Computed values

crystal & space group & method & remark & result \\
\hline
CaCu3Ga2Ru2O12 & C2/m, #12 & r2SCAN & - & convex hull distance ΔE_hull 7 meV/atom; cohesive energy 4.80 eV atom⁻¹; mass density 6.35 g cm⁻³ \\
ordered NaSn0.5Ge0.5Br3 & R3, #146 & r2SCAN+rVV10 & - & convex hull distance ΔE_hull 30 meV/atom; cohesive energy 2.98 eV atom⁻¹; mass density 3.72 g cm⁻³; E_form (SOC) -1.103 eV atom⁻¹ \\
Rb2KTlCl4 & P2/m, #10 & r2SCAN+rVV10 & - & convex hull distance ΔE_hull 14 meV/atom; cohesive energy 3.28 eV atom⁻¹; mass density 3.48 g cm⁻³; E_form (SOC) -1.980 eV atom⁻¹ \\
Rb2Sb2OF10 & P2_1/c, #14 & r2SCAN & - & convex hull distance ΔE_hull 0.0 meV/atom; cohesive energy 3.91 eV atom⁻¹; mass density 4.09 g cm⁻³; E_form (SOC) -2.691 eV atom⁻¹ \\
C12H12N6O4 & P-1, #2 & r2SCAN+rVV10 & - & convex hull distance ΔE_hull 345 meV/atom; cohesive energy 4.86 eV atom⁻¹; mass density 1.55 g cm⁻³ \\
Li3CeS3 & R-3, #148 & r2SCAN & - & convex hull distance ΔE_hull 29 meV/atom; cohesive energy 4.32 eV atom⁻¹; mass density 2.93 g cm⁻³ \\
TlH2I3 & C2/c, #15 & r2SCAN+rVV10 & - & convex hull distance ΔE_hull 61 meV/atom; cohesive energy 2.09 eV atom⁻¹; mass density 5.24 g cm⁻³; E_form (SOC) -0.157 eV atom⁻¹ \\
K2Be3Se4 & P2/c, #13 & r2SCAN & - & convex hull distance ΔE_hull 0.0 meV/atom; cohesive energy 3.70 eV atom⁻¹; mass density 3.57 g cm⁻³ \\
K2PaV2O7 & C2/m & r2SCAN+U & - & convex hull distance ΔE_hull 118 meV/atom; mass density 4.24 g cm⁻³; E_form (SOC) -2.765 eV atom⁻¹ \\
C4H9N3O6 & P1 & r2SCAN+rVV10 & - & convex hull distance ΔE_hull 282 meV/atom; cohesive energy 4.36 eV atom⁻¹; mass density 1.64 g cm⁻³ \\
CsRb3Hg4Br12 & R32 & r2SCAN+rVV10 & - & convex hull distance ΔE_hull 142 meV/atom; cohesive energy 2.22 eV atom⁻¹; mass density 3.85 g cm⁻³; E_form (SOC) -1.021 eV atom⁻¹ \\
CsTbSnI6 & P312, #149 & r2SCAN+rVV10 & 4f levels left out & convex hull distance ΔE_hull 44 meV/atom; mass density 4.38 g cm⁻³; E_form (SOC) -1.251 eV atom⁻¹ \\
Tl4Ni7(PO4)6 & Cm, #8 & r2SCAN+U & - & convex hull distance ΔE_hull 5 meV/atom; mass density 5.96 g cm⁻³; E_form (SOC) -1.917 eV atom⁻¹ \\
C16H10I2O2 & C2/c & r2SCAN+rVV10 & - & convex hull distance ΔE_hull 271 meV/atom; cohesive energy 5.19 eV atom⁻¹; mass density 2.18 g cm⁻³; E_form (SOC) -0.011 eV atom⁻¹ \\
AgSbCl6 & P4_2/m, #84 & r2SCAN+rVV10 & - & convex hull distance ΔE_hull 0.0 meV/atom; cohesive energy 2.62 eV atom⁻¹; mass density 3.64 g cm⁻³; E_form (SOC) -0.881 eV atom⁻¹ \\
Ce5C2Br9 & Pnma, #62 & r2SCAN+U & Two compounds that might be among its lowest competing phases, Ce5C2Br8 (structure by analogy, space group P-1, with 60 atoms in its primitive cell) and Ce12C6Br17 (structure by analogy, space group C2/c, with 70 atoms in its primitive cell), went uncalculated, so the energy above the hull may be too low & convex hull distance ΔE_hull 0.0 meV/atom \\